{"formula": "FeMoO3F2", "sg": "Cmcm", "xc": "DFT (r2SCAN)", "calculated gap between occupied and unoccupied bands at the sampled k-points (may overestimate the band gap, reported as 0 below 0.1 eV) [eV]": 0.11}